First-principles data

crystal; space group; theory; remark; result
Cu2MnS4Ti; I-42m, No. 121; PBEsol; not the ground state; "volume of the unit cell 296.3 Å³; number of atoms in the cell 16; volume per atom 18.52 Å³"
Cu3O13Si2Te2; P-1, No. 2; r²SCAN+D4; -; "volume of the unit cell (Z = 1) 339.2 Å³; volume per atom 16.96 Å³"
As2CoO6; P-31m, No. 162; PET-OMat-S (machine-learned potential); not the ground state; volume of the unit cell (9 atoms) 93.60 Å³
GeO9V3; P-1, No. 2; r²SCAN+U; -; "volume of the unit cell 347.6 Å³; number of atoms in the cell 26; volume per atom 13.37 Å³"
HfTi3; P6/mmm, No. 191; r2SCAN; -; "volume of the unit cell 224.0 Å³; number of formula units Z 3"
EuZn2Si2; I4/mmm; r2SCAN; -; "volume of the unit cell 181.8 Å³; number of atoms in the cell 10"
Ag2CuSn; Pmm2, No. 25; PBE; -; "volume of the unit cell (8 atoms) 143.3 Å³; volume per atom 17.92 Å³"
Cd2HgSnTe4; P1, No. 1; PBEsol; -; "volume of the unit cell 260.8 Å³; number of formula units Z 1"